Crystal	Space group	Functional	Result
rhombohedral Fr4 Mg1 P2	R-3m, no. 166	r²SCAN+SOC	unit-cell volume (hexagonal axes) 1012 Å³; number of atoms in the cell 21
hexagonal yttrium fluoride	P6_3cm, no. 185	r2SCAN	unit-cell volume 275.3 Å³; number of formula units Z 6; volume per atom 11.47 Å³
tetragonal Ge1 Pb1	I-4m2, no. 119	LDA	unit-cell volume (Z = 2) 95.27 Å³; volume per atom 23.82 Å³
monoclinic In5 P3 S3	Cm, no. 8	r²SCAN+rVV10	unit-cell volume 571.3 Å³; number of atoms in the cell 22; volume per atom 25.97 Å³
cubic Ru1 Ta3	Pm-3n, no. 223	OFR2	unit-cell volume 133.9 Å³; number of formula units Z 2; volume per atom 16.74 Å³
HfZrS4	P-3m1	rVV10	unit-cell volume 550.1 Å³; number of formula units Z 4
monoclinic Au1 Se3 Sr1 Y1	P2_1/m, no. 11	r2SCAN	unit-cell volume 314.0 Å³; number of atoms in the cell 12
BaSrCuO2F2	Cmcm	HSE06	unit-cell volume 438.3 Å³; number of formula units Z 4; volume per atom 15.65 Å³
CaFe4Sb12 skutterudite	-	PBEsol	unit-cell volume 744.9 Å³; number of formula units Z 2; volume per atom 21.91 Å³
rhombohedral Ga3 In1 Mg2 O8	R-3m, no. 166	PBE	unit-cell volume (hexagonal axes) 479.4 Å³; number of formula units Z 3
Sn3SeS2	C2/m	HISS	unit-cell volume 300.9 Å³; number of formula units Z 2; volume per atom 25.08 Å³
trigonal tellurium	P3_121, no. 152	r²SCAN+rVV10	unit-cell volume (3 atoms) 103.4 Å³
tetragonal Co1 Ru1 Si2 Zr1	I-4m2, no. 119	r2SCAN	unit-cell volume 144.6 Å³; number of atoms in the cell 10
monoclinic Fe2 Na1 O4 Rb1	Pc, no. 7	r2SCAN	unit-cell volume (16 atoms) 250.4 Å³
SnGe2Te3	P1	optB88-vdW	unit-cell volume (6 atoms) 186.3 Å³
hexagonal Mg2 Ni3 P1	P6_3/mmc, no. 194	PBEsol	unit-cell volume 150.4 Å³; number of formula units Z 2; volume per atom 12.53 Å³